{"compound": "MgZnSeS", "space_group": "P3m1", "system": "electrons as charge carriers", "method": "HSE06+SOC", "thermopower at 600 K for a doping level of 1e+18 cm⁻³ [μV K⁻¹]": -382, "thermopower at 600 K for a doping level of 1e+19 cm⁻³ [μV K⁻¹]": -194, "thermopower at 600 K for a doping level of 1e+20 cm⁻³ [μV K⁻¹]": -62}
{"compound": "SrInAlTe4", "space_group": "P4/nbm", "system": "electrons as charge carriers", "method": "HSE06+SOC", "thermopower at 600 K for a doping level of 1e+18 cm⁻³ [μV K⁻¹]": -420, "thermopower at 600 K for a doping level of 1e+19 cm⁻³ [μV K⁻¹]": -232, "thermopower at 600 K for a doping level of 1e+20 cm⁻³ [μV K⁻¹]": -100}
{"compound": "Li8SiO6", "space_group": "P6_3cm", "system": "electrons as charge carriers", "method": "r2SCAN+SOC", "thermopower at 600 K for a doping level of 1e+18 cm⁻³ [μV K⁻¹]": -527, "thermopower at 600 K for a doping level of 1e+19 cm⁻³ [μV K⁻¹]": -330, "thermopower at 600 K for a doping level of 1e+20 cm⁻³ [μV K⁻¹]": -152, "thermopower at 600 K for a doping level of 1e+21 cm⁻³ [μV K⁻¹]": -39}
{"compound": "Ca2Ga2O5", "space_group": "Ima2", "system": "holes", "method": "HSE06+SOC", "thermopower at 600 K for a doping level of 1e+18 cm⁻³ [μV K⁻¹]": 658, "thermopower at 600 K for a doping level of 1e+19 cm⁻³ [μV K⁻¹]": 460, "thermopower at 600 K for a doping level of 1e+20 cm⁻³ [μV K⁻¹]": 262, "thermopower at 600 K for a doping level of 1e+21 cm⁻³ [μV K⁻¹]": 78}
{"compound": "ordered SbTe0.5S2.5", "space_group": "Cmcm", "system": "holes", "method": "r2SCAN+SOC", "remark": "The undoped crystal's own electrons and holes change the coefficient by 10 μV/K or more up to 10¹⁹ per cm³ at 600 K and up to 10²⁰ at 900 K, and the second set's often at heavier doping and lower temperature too. Those values, of which some even have their sign reversed, hang on the gap, and on giving electrons and holes the same relaxation time. r2SCAN usually makes a gap too narrow", "thermopower at 600 K for a doping level of 1e+18 cm⁻³ [μV K⁻¹]": -166, "thermopower at 600 K for a doping level of 1e+19 cm⁻³ [μV K⁻¹]": 351, "thermopower at 600 K for a doping level of 1e+20 cm⁻³ [μV K⁻¹]": 263, "thermopower at 600 K for a doping level of 1e+21 cm⁻³ [μV K⁻¹]": 91}
{"compound": "Ge(SeO3)2", "space_group": "P2_1/c", "system": "electrons as charge carriers", "method": "r2SCAN+SOC", "thermopower at 600 K for a doping level of 1e+18 cm⁻³ [μV K⁻¹]": -593, "thermopower at 600 K for a doping level of 1e+19 cm⁻³ [μV K⁻¹]": -395, "thermopower at 600 K for a doping level of 1e+20 cm⁻³ [μV K⁻¹]": -206, "thermopower at 600 K for a doping level of 1e+21 cm⁻³ [μV K⁻¹]": -76}
{"compound": "Bi4V2O11", "space_group": "P-1", "system": "electrons", "method": "HSE06+SOC", "thermopower at 600 K for a doping level of 1e+18 cm⁻³ [μV K⁻¹]": -671, "thermopower at 600 K for a doping level of 1e+19 cm⁻³ [μV K⁻¹]": -474, "thermopower at 600 K for a doping level of 1e+20 cm⁻³ [μV K⁻¹]": -282, "thermopower at 600 K for a doping level of 1e+21 cm⁻³ [μV K⁻¹]": -111}
{"compound": "AgCuCdSiTe4", "space_group": "I-4", "system": "holes", "method": "r2SCAN+SOC", "remark": "The undoped crystal's own electrons and holes change the coefficient by 10 μV/K or more up to 10¹⁸ per cm³ at 600 K and up to 10¹⁹ at 900 K, and the second set's often at heavier doping and lower temperature too. Those values, of which some even have their sign reversed, hang on the gap, and on giving electrons and holes the same relaxation time. r2SCAN usually makes a gap too narrow. HSE06 gives these bands a gap of 0.96 eV", "thermopower at 600 K for a doping level of 1e+18 cm⁻³ [μV K⁻¹]": 505, "thermopower at 600 K for a doping level of 1e+19 cm⁻³ [μV K⁻¹]": 355, "thermopower at 600 K for a doping level of 1e+20 cm⁻³ [μV K⁻¹]": 177, "thermopower at 600 K for a doping level of 1e+21 cm⁻³ [μV K⁻¹]": 76}
{"compound": "BaSb2", "space_group": "P2_1/m", "system": "holes", "method": "r2SCAN+SOC", "remark": "The undoped crystal's own electrons and holes change the coefficient by 10 μV/K or more up to 10²⁰ per cm³ at 300 K, up to 10²⁰ at 600 K and up to 10²⁰ at 900 K, and the second set's often at heavier doping and lower temperature too. Those values, of which some even have their sign reversed, hang on the overlap, and on giving electrons and holes the same relaxation time. r2SCAN can close a real gap. HSE06 gives these bands no gap", "thermopower at 600 K for a doping level of 1e+18 cm⁻³ [μV K⁻¹]": -26, "thermopower at 600 K for a doping level of 1e+19 cm⁻³ [μV K⁻¹]": -22, "thermopower at 600 K for a doping level of 1e+20 cm⁻³ [μV K⁻¹]": 21, "thermopower at 600 K for a doping level of 1e+21 cm⁻³ [μV K⁻¹]": 29}
{"compound": "TiO(SO4)", "space_group": "C2/c", "system": "holes", "method": "r2SCAN+SOC", "remark": "The holes are so heavy that they may hop rather than move in bands, which the calculation assumes", "thermopower at 600 K for a doping level of 1e+18 cm⁻³ [μV K⁻¹]": 801, "thermopower at 600 K for a doping level of 1e+19 cm⁻³ [μV K⁻¹]": 603, "thermopower at 600 K for a doping level of 1e+20 cm⁻³ [μV K⁻¹]": 404, "thermopower at 600 K for a doping level of 1e+21 cm⁻³ [μV K⁻¹]": 203}
{"compound": "TeS2O8", "space_group": "C2/m", "system": "electrons as charge carriers", "method": "HSE06+SOC", "thermopower at 600 K for a doping level of 1e+18 cm⁻³ [μV K⁻¹]": -605, "thermopower at 600 K for a doping level of 1e+19 cm⁻³ [μV K⁻¹]": -408, "thermopower at 600 K for a doping level of 1e+20 cm⁻³ [μV K⁻¹]": -218, "thermopower at 600 K for a doping level of 1e+21 cm⁻³ [μV K⁻¹]": -77}
{"compound": "SrIr2B2", "space_group": "Fddd", "system": "electrons as charge carriers", "method": "r2SCAN+SOC", "remark": "The undoped crystal's own electrons and holes change the coefficient by 10 μV/K or more up to 10²¹ per cm³ at 300 K, up to 10²¹ at 600 K and up to 10²¹ at 900 K, and the second set's often at heavier doping and lower temperature too. Those values, of which some even have their sign reversed, hang on the overlap, and on giving electrons and holes the same relaxation time. r2SCAN can close a real gap. HSE06 gives these bands no gap", "thermopower at 600 K for a doping level of 1e+18 cm⁻³ [μV K⁻¹]": 30, "thermopower at 600 K for a doping level of 1e+19 cm⁻³ [μV K⁻¹]": 30, "thermopower at 600 K for a doping level of 1e+20 cm⁻³ [μV K⁻¹]": 29, "thermopower at 600 K for a doping level of 1e+21 cm⁻³ [μV K⁻¹]": 12}
{"compound": "C8H10K4O13", "space_group": "C2", "system": "electrons as charge carriers", "method": "HSE06+SOC", "remark": "The electrons are so heavy that they may hop rather than move in bands, which the calculation assumes", "thermopower at 600 K for a doping level of 1e+18 cm⁻³ [μV K⁻¹]": -754, "thermopower at 600 K for a doping level of 1e+19 cm⁻³ [μV K⁻¹]": -556, "thermopower at 600 K for a doping level of 1e+20 cm⁻³ [μV K⁻¹]": -357, "thermopower at 600 K for a doping level of 1e+21 cm⁻³ [μV K⁻¹]": -158}
{"compound": "SrGaSn", "space_group": "P6_3/mmc", "system": "holes", "method": "r2SCAN+SOC", "remark": "The undoped crystal's own electrons and holes change the coefficient by 10 μV/K or more up to 10²¹ per cm³ at 300 K, up to 10²¹ at 600 K and up to 10²¹ at 900 K, and the second set's often at heavier doping and lower temperature too. Those values, of which some even have their sign reversed, hang on the overlap, and on giving electrons and holes the same relaxation time. r2SCAN can close a real gap. HSE06 gives these bands no gap", "thermopower at 600 K for a doping level of 1e+18 cm⁻³ [μV K⁻¹]": -24, "thermopower at 600 K for a doping level of 1e+19 cm⁻³ [μV K⁻¹]": -24, "thermopower at 600 K for a doping level of 1e+20 cm⁻³ [μV K⁻¹]": -23, "thermopower at 600 K for a doping level of 1e+21 cm⁻³ [μV K⁻¹]": -4}
{"compound": "SmRh3C", "space_group": "Pm-3m", "system": "electrons as charge carriers", "method": "HSE06", "thermopower at 600 K for a doping level of 1e+18 cm⁻³ [μV K⁻¹]": -10, "thermopower at 600 K for a doping level of 1e+19 cm⁻³ [μV K⁻¹]": -10, "thermopower at 600 K for a doping level of 1e+20 cm⁻³ [μV K⁻¹]": -10, "thermopower at 600 K for a doping level of 1e+21 cm⁻³ [μV K⁻¹]": -13}
{"compound": "wulfenite (PbMoO4)", "space_group": "I4_1/a", "system": "holes", "method": "r2SCAN+SOC", "thermopower at 600 K for a doping level of 1e+18 cm⁻³ [μV K⁻¹]": 764, "thermopower at 600 K for a doping level of 1e+19 cm⁻³ [μV K⁻¹]": 565, "thermopower at 600 K for a doping level of 1e+20 cm⁻³ [μV K⁻¹]": 367, "thermopower at 600 K for a doping level of 1e+21 cm⁻³ [μV K⁻¹]": 173}
{"compound": "UH12C8O6", "space_group": "P-1", "system": "holes", "method": "r2SCAN+SOC", "thermopower at 600 K for a doping level of 1e+18 cm⁻³ [μV K⁻¹]": 751, "thermopower at 600 K for a doping level of 1e+19 cm⁻³ [μV K⁻¹]": 553, "thermopower at 600 K for a doping level of 1e+20 cm⁻³ [μV K⁻¹]": 354, "thermopower at 600 K for a doping level of 1e+21 cm⁻³ [μV K⁻¹]": 155}
{"compound": "AgTeO3", "space_group": "P21/m", "system": "holes", "method": "HSE06+SOC", "thermopower at 600 K for a doping level of 1e+18 cm⁻³ [μV K⁻¹]": 737, "thermopower at 600 K for a doping level of 1e+19 cm⁻³ [μV K⁻¹]": 538, "thermopower at 600 K for a doping level of 1e+20 cm⁻³ [μV K⁻¹]": 342, "thermopower at 600 K for a doping level of 1e+21 cm⁻³ [μV K⁻¹]": 156}
{"compound": "ordered BaTe0.25Se0.75", "space_group": "Pmmm", "system": "electrons as charge carriers", "method": "r2SCAN+SOC", "thermopower at 600 K for a doping level of 1e+18 cm⁻³ [μV K⁻¹]": -587, "thermopower at 600 K for a doping level of 1e+19 cm⁻³ [μV K⁻¹]": -389, "thermopower at 600 K for a doping level of 1e+20 cm⁻³ [μV K⁻¹]": -200, "thermopower at 600 K for a doping level of 1e+21 cm⁻³ [μV K⁻¹]": -62}
{"compound": "CuPO3", "space_group": "R-3", "system": "holes", "method": "r2SCAN+SOC", "remark": "The holes are so heavy that they may hop rather than move in bands, which the calculation assumes", "thermopower at 600 K for a doping level of 1e+18 cm⁻³ [μV K⁻¹]": 868, "thermopower at 600 K for a doping level of 1e+19 cm⁻³ [μV K⁻¹]": 670, "thermopower at 600 K for a doping level of 1e+20 cm⁻³ [μV K⁻¹]": 471, "thermopower at 600 K for a doping level of 1e+21 cm⁻³ [μV K⁻¹]": 270}
{"compound": "La3Y13O24", "space_group": "C2", "system": "electrons as charge carriers", "method": "r2SCAN+SOC", "thermopower at 600 K for a doping level of 1e+18 cm⁻³ [μV K⁻¹]": -526, "thermopower at 600 K for a doping level of 1e+19 cm⁻³ [μV K⁻¹]": -329, "thermopower at 600 K for a doping level of 1e+20 cm⁻³ [μV K⁻¹]": -148, "thermopower at 600 K for a doping level of 1e+21 cm⁻³ [μV K⁻¹]": -9}
{"compound": "Al2GeO5", "space_group": "Cmcm", "system": "electrons as charge carriers", "method": "r2SCAN+SOC", "thermopower at 600 K for a doping level of 1e+18 cm⁻³ [μV K⁻¹]": -485, "thermopower at 600 K for a doping level of 1e+19 cm⁻³ [μV K⁻¹]": -290, "thermopower at 600 K for a doping level of 1e+20 cm⁻³ [μV K⁻¹]": -119}
{"compound": "YBi3V4O16", "space_group": "C222", "system": "holes", "method": "r2SCAN+SOC", "thermopower at 600 K for a doping level of 1e+18 cm⁻³ [μV K⁻¹]": 711, "thermopower at 600 K for a doping level of 1e+19 cm⁻³ [μV K⁻¹]": 512, "thermopower at 600 K for a doping level of 1e+20 cm⁻³ [μV K⁻¹]": 315, "thermopower at 600 K for a doping level of 1e+21 cm⁻³ [μV K⁻¹]": 121}
{"compound": "ScVO4", "space_group": "P2/c", "system": "electrons as charge carriers", "method": "r2SCAN+SOC", "thermopower at 600 K for a doping level of 1e+18 cm⁻³ [μV K⁻¹]": -811, "thermopower at 600 K for a doping level of 1e+19 cm⁻³ [μV K⁻¹]": -612, "thermopower at 600 K for a doping level of 1e+20 cm⁻³ [μV K⁻¹]": -414, "thermopower at 600 K for a doping level of 1e+21 cm⁻³ [μV K⁻¹]": -219}